Simulation summary

Ba2SrTc2N6 (space group C2/m, #12); r2SCAN shifted to the HSE06 gap; direct absorption onset at α = 1 μm⁻¹: 2.89 eV; computed absorption edge offset above Eg: 0.21 eV; direct absorption onset at α = 10 μm⁻¹: 3.49 eV; coefficient of direct absorption for 589 nm light: 0.00 per μm; ideal solar cell efficiency for a 0.5 μm thick absorber with direct absorption only: 5.5 %
Ti2Ni2RhPtAl2 (space group P-4m2); DFT-r2SCAN; titanium 3d occupation number per atom: 2.8; barycentre of the filled part of the Ti 3d band referenced to the Fermi energy: -2.74 eV; nickel 3d occupation number per atom: 8.8; barycentre of the filled part of the Ni 3d band referenced to the Fermi energy: -2.38 eV; rhodium 4d occupation number per atom: 8.4; barycentre of the filled part of the Rh 4d band referenced to the Fermi energy: -3.52 eV
LaNb7O19 (space group P321, #150); DFT-r2SCAN; zz component of the La electric-field-gradient tensor in its principal axis system: -3.73 ×10²¹ V/m²; asymmetry parameter η of the La EFG tensor: 0.00; modulus of the lanthanum nuclear quadrupole coupling e²Qq/h: 18.6 MHz; highest La NQR frequency: 3.98 MHz
V4C3 (space group Cmmm); DFT-r2SCAN; volume: 9.9 Å3/atom
CsIrTe2 (space group R-3m, #166), +2.25% [0001] uniaxial strain, lateral dimensions fixed; r2SCAN+D3(BJ)-ATM; lowest zone-centre optic mode frequency (negative when imaginary): 47.29 cm-1
NaAg2AsO4 (space group I-42m, #121); DFT-PBEsol; elastic stiffness constant C11: 79.21 GPa; elastic stiffness constant C12: 55.75 GPa; elastic stiffness constant C13: 67.13 GPa; elastic stiffness constant C33: 100.5 GPa; elastic stiffness constant C44: -1.72 GPa
Y3Se2 (space group R-3m, #166); r2SCAN+rVV10; shear modulus: 37.8 GPa; tensile modulus: 95.8 GPa; transverse contraction ratio: 0.27; theoretical density: 5.37 g/cm3; bulk modulus −V(∂P/∂V): 68.9 GPa; Ranganathan–Ostoja-Starzewski anisotropy index: 1.2
BaCoN3 (space group Cmcm, #63); r2SCAN+SOC; magnetocrystalline anisotropy energy per unit volume: 0.11 MJ/m³; magnetic anisotropy ΔE: 0.053 meV per magnetic atom